* trigonal CsRbMgCrH₆ (space group No. 156): DFT-PBEsol unit cell volume 163.4 Å³, number of atoms in the cell 10
* monoclinic CASN (space group No. 9): rev-vdW-DF2 unit cell volume (24 atoms) 283.0 Å³